r2SCAN gives Ca3La intermetallic (R-3m) a magnetic moment of 0.0 μB per atom. r2SCAN+rVV10 gives C6H12CoN8O8 (P-1) a magnetic moment of 0.0 μB per atom.